## GdCuSi in P6_3/mmc
DFT-PBE results
unit-cell volume (6 atoms): 115.3 Å³
volume per atom: 19.22 Å³

## RbTl2NbSe4 in I-42m
DFT-PBEsol results
unit-cell volume: 498.6 Å³
number of atoms in the cell: 16
volume per atom: 31.16 Å³

## AlB3N3P in P3m1
DFT (LDA) results
unit-cell volume (8 atoms): 65.60 Å³

## Ag2HgGeTeSe3 in P1
r2SCAN+rVV10 results
unit-cell volume (8 atoms): 212.6 Å³
volume per atom: 26.57 Å³

## LuScMn2Fe2C4 in C2
DFT-r2SCAN results
unit-cell volume: 213.2 Å³
number of atoms in the cell: 20

## Tb4As2Se3 in Cm
r2SCAN+rVV10 results
unit-cell volume (Z = 2): 490.1 Å³

## Sr2Ca2Sb2Se in I4/mmm
PET-OMAD-S (machine-learned potential) results
unit-cell volume: 472.6 Å³
number of atoms in the cell: 14

## BiF3 in Cmcm
DFT-r2SCAN results
unit-cell volume (Z = 4): 217.7 Å³

## Ta2Pt in I4/mmm
DFT-PBEsol results
unit-cell volume (6 atoms): 99.59 Å³

## YSBr in Pmmn
rVV10 results
unit-cell volume: 175.4 Å³
number of atoms in the cell: 6
volume per atom: 29.24 Å³

## AlCrS3 in Cmc2_1
r2SCAN+rVV10 results
unit-cell volume: 386.0 Å³
number of atoms in the cell: 20
volume per atom: 19.30 Å³

## AgCo in R-3m
DFT-PBE results
unit-cell volume (hexagonal axes): 87.32 Å³
number of formula units Z: 3

## InTe in P6_3/mmc
PBEsol+D3 results
unit-cell volume: 271.0 Å³
number of formula units Z: 4

## WMo2Pt2 in I4mm
DFT-r2SCAN results
unit-cell volume (Z = 2): 156.2 Å³

## Ti6Ga2C in P4/mmm
DFT-PBEsol results
unit-cell volume: 132.6 Å³
number of atoms in the cell: 9
volume per atom: 14.73 Å³

## Nb5MoSb2 in I4/mcm
DFT-r2SCAN results
unit-cell volume: 599.4 Å³
number of atoms in the cell: 32

## Ge2ZnO2Cl2 in C2/m
rev-vdW-DF2 results
unit-cell volume: 245.8 Å³
number of atoms in the cell: 14

## CsSm2CuS4 in Cmcm
r2SCAN+rVV10 results
unit-cell volume: 798.4 Å³
number of atoms in the cell: 32
volume per atom: 24.95 Å³

## Ba3TlBr in P21/m
r2SCAN+rVV10 results
unit-cell volume (Z = 2): 434.7 Å³

## MgZrAs2Se6 in P-1
r2SCAN+rVV10 results
unit-cell volume: 482.6 Å³
number of formula units Z: 2

## Li4RuBe12Al12 in I-43m
DFT-r2SCAN results
unit-cell volume: 708.8 Å³
number of formula units Z: 2
volume per atom: 12.22 Å³

## CrRuFeAl in F-43m
PET-OMat-S (machine-learned potential) results
unit-cell volume: 198.4 Å³
number of atoms in the cell: 16

## Al2NP in P3m1
DFT (LDA) results
unit-cell volume (4 atoms): 58.64 Å³

## NiCu5 in Cmmm
HISS results
unit-cell volume (12 atoms): 139.3 Å³
volume per atom: 11.61 Å³

## Cu2PbTe3 in Imm2
DFT-PBEsol results
unit-cell volume (Z = 2): 347.0 Å³

## Ca2BiF in P21/c
r2SCAN+rVV10 results
unit-cell volume (Z = 4): 415.0 Å³

## Ga2Se3 in C2/c
DFT-r2SCAN results
unit-cell volume (20 atoms): 524.2 Å³

## HfPd8Sn2 in C2/m
DFT-r2SCAN results
unit-cell volume (22 atoms): 360.1 Å³
volume per atom: 16.37 Å³

## SnPbGe2 in P-4m2
DFT-PBEsol results
unit-cell volume (Z = 1): 119.6 Å³

## C15 ZrFe2 in Fd-3m
vdW-DF-cx results
unit-cell volume: 334.3 Å³
number of formula units Z: 8

## Fe2ReAl in P4/mmm
DFT-r2SCAN results
unit-cell volume: 51.44 Å³
number of atoms in the cell: 4

## ZnAl2SnO6 in P-3m1
MACE-MPA-0+D3(BJ) (machine-learned potential) results
unit-cell volume (10 atoms): 111.6 Å³